Computed values

β-Al0.75In0.5Ga0.75O3/β-In0.25Ga1.75O3 on β-In0.25Ga1.75O3(010) by a dielectric-dependent hybrid + SOC -> barrier height for electrons going from β-Al0.75In0.5Ga0.75O3 to β-In0.25Ga1.75O3 -0.240 eV, calculated band gap Eg of β-Al0.75In0.5Ga0.75O3 4.944 eV, calculated band gap Eg of β-In0.25Ga1.75O3 4.747 eV